DFT results

Q: What does DFT (r2SCAN) give for RuTaLa [P4/nmm]?
A: The ħω_p (intraband, unscreened) is 4.45 eV, the energy of the lowest-lying plasmon is 12.84 eV, the fraction of incident sunlight absorbed by an opaque specimen is 44 %, the daylight transmittance of a 10 nm film is 20 %, the hyperbolic window width is 0.00 eV and the average interband ε₂ between 800 and 2500 nm is 25.

Task: estimate the DFT (r2SCAN) result for NiCu3 [I4/mmm].
Answer: ħω_p (intraband, unscreened) 6.27 eV, lowest principal unscreened plasma frequency 6.11 eV, energy of the lowest-lying plasmon 10.83 eV, quasi-static Q_LSPR (−ε_1/ε_2) at 633 nm 0.48, fraction of incident sunlight absorbed by an opaque specimen 32 % and daylight transmittance of a 10 nm film 24 %

Task: estimate the DFT (r2SCAN) result for ZnNi2Mg [Fm-3m].
Answer: ħω_p (intraband, unscreened) 6.19 eV, energy of the lowest-lying plasmon 14.97 eV, quasi-static Q_LSPR (−ε_1/ε_2) at 633 nm 0.62, fraction of incident sunlight absorbed by an opaque specimen 36 %, daylight transmittance of a 10 nm film 37 % and average interband ε₂ between 800 and 2500 nm 22

Task: estimate the DFT (r2SCAN) result for Sc4Y5 [I4/mmm].
Answer: ħω_p (intraband, unscreened) 2.06 eV, lowest principal unscreened plasma frequency 1.89 eV, energy of the lowest-lying plasmon 12.33 eV, quasi-static Q_LSPR (−ε_1/ε_2) at 633 nm 0.24, fraction of incident sunlight absorbed by an opaque specimen 44 % and daylight transmittance of a 10 nm film 33 %

Task: estimate the DFT (r2SCAN) result for In4Pt4Y3 [Immm].
Answer: ħω_p (intraband, unscreened) 3.83 eV, lowest principal unscreened plasma frequency 2.98 eV, energy of the lowest-lying plasmon 12.68 eV, quasi-static Q_LSPR (−ε_1/ε_2) at 633 nm 0.28, fraction of incident sunlight absorbed by an opaque specimen 39 % and daylight transmittance of a 10 nm film 29 %

Q: What does DFT (r2SCAN) give for Zn10ScCa [Pmmm]?
A: The ħω_p (intraband, unscreened) is 5.19 eV, the lowest principal unscreened plasma frequency is 4.58 eV, the energy of the lowest-lying plasmon is 11.77 eV, the fraction of incident sunlight absorbed by an opaque specimen is 38 %, the daylight transmittance of a 10 nm film is 19 % and the hyperbolic window width is 0.00 eV.

Q: What does DFT (r2SCAN) give for ScZr3 [P63/mmc]?
A: The ħω_p (intraband, unscreened) is 3.17 eV, the lowest principal unscreened plasma frequency is 3.10 eV, the energy of the lowest-lying plasmon is 9.17 eV, the fraction of incident sunlight absorbed by an opaque specimen is 39 %, the daylight transmittance of a 10 nm film is 17 % and the hyperbolic window width is 0.00 eV.

Q: What does DFT (r2SCAN) give for CaIr2Al5 [Immm]?
A: The ħω_p (intraband, unscreened) is 4.65 eV, the lowest principal unscreened plasma frequency is 3.94 eV, the energy of the lowest-lying plasmon is 16.85 eV, the quasi-static Q_LSPR (−ε_1/ε_2) at 633 nm is 0.44, the fraction of incident sunlight absorbed by an opaque specimen is 38 % and the daylight transmittance of a 10 nm film is 33 %.

Task: estimate the DFT (r2SCAN) result for InNb4C2N [P-6m2].
Answer: ħω_p (intraband, unscreened) 4.37 eV, lowest principal unscreened plasma frequency 2.64 eV, energy of the lowest-lying plasmon 17.62 eV, fraction of incident sunlight absorbed by an opaque specimen 45 %, daylight transmittance of a 10 nm film 22 % and hyperbolic window width 0.00 eV

Task: estimate the DFT (r2SCAN) result for La2RhIrAl4 [Amm2].
Answer: ħω_p (intraband, unscreened) 3.62 eV, lowest principal unscreened plasma frequency 3.30 eV, energy of the lowest-lying plasmon 14.21 eV, quasi-static Q_LSPR (−ε_1/ε_2) at 633 nm 0.15, fraction of incident sunlight absorbed by an opaque specimen 43 % and daylight transmittance of a 10 nm film 30 %

Q: What does DFT (r2SCAN) give for Ti4Zr [I4/m]?
A: The ħω_p (intraband, unscreened) is 3.43 eV, the lowest principal unscreened plasma frequency is 3.12 eV, the energy of the lowest-lying plasmon is 9.14 eV, the quasi-static Q_LSPR (−ε_1/ε_2) at 633 nm is 0.17, the fraction of incident sunlight absorbed by an opaque specimen is 37 % and the daylight transmittance of a 10 nm film is 24 %.

Q: What does DFT (r2SCAN) give for CoMo3B3 [Cmcm]?
A: The ħω_p (intraband, unscreened) is 3.20 eV, the lowest principal unscreened plasma frequency is 2.77 eV, the quasi-static Q_LSPR (−ε_1/ε_2) at 633 nm is 0.09, the fraction of incident sunlight absorbed by an opaque specimen is 38 %, the daylight transmittance of a 10 nm film is 18 % and the hyperbolic window width is 0.00 eV.

Q: What does DFT (r2SCAN) give for Sr3Ir4Zn2 [C2/m]?
A: The ħω_p (intraband, unscreened) is 2.23 eV, the lowest principal unscreened plasma frequency is 1.52 eV, the energy of the lowest-lying plasmon is 11.25 eV, the fraction of incident sunlight absorbed by an opaque specimen is 53 %, the daylight transmittance of a 10 nm film is 29 % and the hyperbolic window width is 0.00 eV.

Q: What does DFT (r2SCAN) give for AlZn2RhY4 [R-3m]?
A: The ħω_p (intraband, unscreened) is 3.61 eV, the lowest principal unscreened plasma frequency is 3.15 eV, the energy of the lowest-lying plasmon is 12.68 eV, the fraction of incident sunlight absorbed by an opaque specimen is 45 %, the daylight transmittance of a 10 nm film is 31 % and the hyperbolic window width is 0.00 eV.

Task: estimate the DFT (r2SCAN) result for Y2RuGe [P21/m].
Answer: ħω_p (intraband, unscreened) 1.92 eV, lowest principal unscreened plasma frequency 1.44 eV, energy of the lowest-lying plasmon 14.51 eV, quasi-static Q_LSPR (−ε_1/ε_2) at 633 nm 0.16, fraction of incident sunlight absorbed by an opaque specimen 44 % and daylight transmittance of a 10 nm film 27 %

Q: What does DFT (r2SCAN) give for CoMo4Ta5 [P4/mmm]?
A: The ħω_p (intraband, unscreened) is 5.48 eV, the lowest principal unscreened plasma frequency is 4.13 eV, the energy of the lowest-lying plasmon is 23.92 eV, the quasi-static Q_LSPR (−ε_1/ε_2) at 633 nm is 0.03, the fraction of incident sunlight absorbed by an opaque specimen is 36 % and the daylight transmittance of a 10 nm film is 22 %.

Q: What does r²SCAN+rVV10 give for Ca4SbAs2 [I-42d]?
A: The ħω_p (intraband, unscreened) is 1.90 eV, the energy of the lowest-lying plasmon is 13.88 eV, the fraction of incident sunlight absorbed by an opaque specimen is 69 %, the daylight transmittance of a 10 nm film is 74 %, the hyperbolic window width is 0.00 eV and the average interband ε₂ between 800 and 2500 nm is 10.

Q: What does DFT (r2SCAN) give for InCu2La8 [C2/m]?
A: The ħω_p (intraband, unscreened) is 2.47 eV, the lowest principal unscreened plasma frequency is 2.04 eV, the energy of the lowest-lying plasmon is 10.57 eV, the quasi-static Q_LSPR (−ε_1/ε_2) at 633 nm is 0.47, the fraction of incident sunlight absorbed by an opaque specimen is 33 % and the daylight transmittance of a 10 nm film is 22 %.

Q: What does DFT (r2SCAN) give for Ni4La3Si4 [Immm]?
A: The ħω_p (intraband, unscreened) is 3.28 eV, the lowest principal unscreened plasma frequency is 2.77 eV, the energy of the lowest-lying plasmon is 14.54 eV, the fraction of incident sunlight absorbed by an opaque specimen is 47 %, the daylight transmittance of a 10 nm film is 35 % and the hyperbolic window width is 0.00 eV.

Task: estimate the DFT (r2SCAN) result for MnZr2 [P-3m1].
Answer: ħω_p (intraband, unscreened) 2.27 eV, lowest principal unscreened plasma frequency 1.93 eV, energy of the lowest-lying plasmon 16.32 eV, quasi-static Q_LSPR (−ε_1/ε_2) at 633 nm 0.10, fraction of incident sunlight absorbed by an opaque specimen 38 % and daylight transmittance of a 10 nm film 21 %

Q: What does DFT (r2SCAN) give for AuSr2O3 [Immm]?
A: The ħω_p (intraband, unscreened) is 3.33 eV, the lowest principal unscreened plasma frequency is 0.08 eV, the interband transition threshold is 2.11 eV, the fraction of incident sunlight absorbed by an opaque specimen is 66 % and the hyperbolic window width is 1.80 eV.

Task: estimate the DFT (r2SCAN) result for CaPd7Sb2 [I4/mmm].
Answer: ħω_p (intraband, unscreened) 4.38 eV, lowest principal unscreened plasma frequency 4.23 eV, quasi-static Q_LSPR (−ε_1/ε_2) at 633 nm 0.20, fraction of incident sunlight absorbed by an opaque specimen 41 %, daylight transmittance of a 10 nm film 26 % and hyperbolic window width 0.00 eV

Q: What does DFT (r2SCAN) give for BaZnAl3 [I4mm]?
A: The ħω_p (intraband, unscreened) is 4.54 eV, the lowest principal unscreened plasma frequency is 3.53 eV, the energy of the lowest-lying plasmon is 11.73 eV, the fraction of incident sunlight absorbed by an opaque specimen is 41 %, the daylight transmittance of a 10 nm film is 18 % and the hyperbolic window width is 0.00 eV.

Q: What does DFT (r2SCAN) give for Ga3AuBa [I4mm]?
A: The ħω_p (intraband, unscreened) is 5.39 eV, the lowest principal unscreened plasma frequency is 4.47 eV, the energy of the lowest-lying plasmon is 11.84 eV, the quasi-static Q_LSPR (−ε_1/ε_2) at 633 nm is 0.71, the fraction of incident sunlight absorbed by an opaque specimen is 37 % and the daylight transmittance of a 10 nm film is 33 %.